{"compound": "tetragonal MoNbO4", "space_group": "I-4m2, tetragonal", "method": "PBEsol+DMFT", "electronic heat capacity coefficient γ [mJ/(mol K²)]": 4.896}
{"compound": "Fe6AlSnC2", "space_group": "P4/mmm", "system": "P4/mmm order with 67% unlike pairs", "method": "PBEsol+DMFT", "electronic heat capacity coefficient γ [mJ/(mol K²)]": 118.7}
{"compound": "tetragonal Ni5GeS2", "space_group": "I4/mmm, tetragonal", "method": "PBEsol+DMFT", "electronic heat capacity coefficient γ [mJ/(mol K²)]": 15.224}
{"compound": "TaMn2Ga", "space_group": "P4/mmm", "method": "PBEsol+DMFT", "electronic heat capacity coefficient γ [mJ/(mol K²)]": 59.36}
{"compound": "tetragonal CrB", "space_group": "I41/amd", "method": "PBEsol+DMFT", "electronic heat capacity coefficient γ [mJ/(mol K²)]": 2.958}
{"compound": "orthorhombic Ni2TaB4", "space_group": "Immm, orthorhombic", "method": "PBEsol+DMFT", "electronic heat capacity coefficient γ [mJ/(mol K²)]": 6.846}
{"compound": "trigonal AlCo2Si2", "space_group": "P-3m1, trigonal", "system": "(10-10) plane strained biaxially by +1.5%", "method": "PBEsol+DMFT", "electronic heat capacity coefficient γ [mJ/(mol K²)]": 3.945}
{"compound": "MoCrIr6", "space_group": "P4/mmm", "system": "-3% uniaxial strain along [100]", "method": "PBEsol+DMFT", "electronic heat capacity coefficient γ [mJ/(mol K²)]": 42.032}
{"compound": "cubic AlAgPtMo", "space_group": "F-43m, cubic", "method": "PBEsol+DMFT", "electronic heat capacity coefficient γ [mJ/(mol K²)]": 24.468}
{"compound": "monoclinic RuKO3", "space_group": "P21/m, monoclinic", "method": "PBEsol+DMFT", "electronic heat capacity coefficient γ [mJ/(mol K²)]": 15.420}
{"compound": "trigonal AgCo4Al3", "space_group": "P3m1, trigonal", "method": "PBEsol+DMFT", "electronic heat capacity coefficient γ [mJ/(mol K²)]": 77.224}
{"compound": "monoclinic VZrSe4", "space_group": "P2/m, monoclinic", "method": "PBEsol+DMFT", "electronic heat capacity coefficient γ [mJ/(mol K²)]": 29.922}
{"compound": "L12 Co3V", "method": "PBEsol+DMFT", "electronic heat capacity coefficient γ [mJ/(mol K²)]": 11.612}
{"compound": "hexagonal V3GeN2", "space_group": "P63/mmc, hexagonal", "method": "PBEsol+DMFT", "electronic heat capacity coefficient γ [mJ/(mol K²)]": 20.868}
{"compound": "trigonal VW2S4Te2", "space_group": "P3m1, trigonal", "method": "PBEsol+DMFT", "electronic heat capacity coefficient γ [mJ/(mol K²)]": 35.253}
{"compound": "monoclinic Ga3Co2La3 (010)", "space_group": "C2/m, monoclinic", "system": "film thickness 4.4 Å", "method": "PBEsol+DMFT", "electronic heat capacity coefficient γ [mJ/(mol K²)]": 15.064}
{"compound": "monoclinic GaAlCo2Ir2Ca4", "space_group": "C2, monoclinic", "method": "PBEsol+DMFT", "electronic heat capacity coefficient γ [mJ/(mol K²)]": 48.01}
{"compound": "tetragonal Ti2ZrHfAs2", "space_group": "I4mm, tetragonal", "method": "PBEsol+DMFT", "electronic heat capacity coefficient γ [mJ/(mol K²)]": 8.352}
{"compound": "CrFeCoRu", "space_group": "I-4m2", "system": "1 + 1 superlattice", "method": "PBEsol+DMFT", "electronic heat capacity coefficient γ [mJ/(mol K²)]": 22.988}
{"compound": "GdCoPbSi2", "space_group": "Fmm2", "method": "PBEsol+DMFT", "electronic heat capacity coefficient γ [mJ/(mol K²)]": 3.805}
{"compound": "monoclinic Nb2CrHfC4", "space_group": "C2/m, monoclinic", "system": "with the lattice vectors of TiCrNb2C4", "method": "PBEsol+DMFT", "electronic heat capacity coefficient γ [mJ/(mol K²)]": 23.552}
{"compound": "InTi", "system": "(001) thin film, thickness ≈ 10 Å, indexed as {10-10} in the underlying hexagonal cell", "method": "PBEsol+DMFT", "electronic heat capacity coefficient γ [mJ/(mol K²)]": 12.106}
{"compound": "triclinic Zr2TiHfO2", "space_group": "P1, triclinic", "method": "PBEsol+DMFT", "electronic heat capacity coefficient γ [mJ/(mol K²)]": 4.884}
{"compound": "rhombohedral Al3CoW2", "space_group": "R-3m, rhombohedral", "system": "(0001) plane strained biaxially by -1.5%", "method": "PBEsol+DMFT", "electronic heat capacity coefficient γ [mJ/(mol K²)]": 3.558}
{"compound": "BaSrCuO2Se", "space_group": "I4/mmm", "system": "+0.5% biaxial strain in the (001) plane", "method": "PBEsol+DMFT", "electronic heat capacity coefficient γ [mJ/(mol K²)]": 5.010}
{"compound": "rhombohedral Fe6B3N2", "space_group": "R-3m, rhombohedral", "system": "6 GPa", "method": "PBEsol+DMFT", "electronic heat capacity coefficient γ [mJ/(mol K²)]": 78.62}
{"compound": "tetragonal HgPd2Sc3", "space_group": "P4/mmm, tetragonal", "system": "with the lattice vectors of Sc3Cu2Hg", "method": "PBEsol+DMFT", "electronic heat capacity coefficient γ [mJ/(mol K²)]": 11.742}
{"compound": "trigonal PtRh2Mg6", "space_group": "P-3m1, trigonal", "system": "(0001) plane strained biaxially by +2%", "method": "PBEsol+DMFT", "electronic heat capacity coefficient γ [mJ/(mol K²)]": 6.075}
{"compound": "tetragonal Ga2Co2Fe2NbTa", "space_group": "P-4m2, tetragonal", "method": "PBEsol+DMFT", "electronic heat capacity coefficient γ [mJ/(mol K²)]": 47.000}
{"compound": "ZrTiAu", "space_group": "I4mm", "method": "PBEsol+DMFT", "electronic heat capacity coefficient γ [mJ/(mol K²)]": 3.243}
{"compound": "orthorhombic Ti4Ge3O", "space_group": "Cmmm, orthorhombic", "method": "PBEsol+DMFT", "electronic heat capacity coefficient γ [mJ/(mol K²)]": 18.136}
{"compound": "trigonal VMoW2Te8", "space_group": "P3m1, trigonal", "system": "biaxially strained by +1.5% in the (0001) plane, cell otherwise fixed", "method": "PBEsol+DMFT", "electronic heat capacity coefficient γ [mJ/(mol K²)]": 22.03}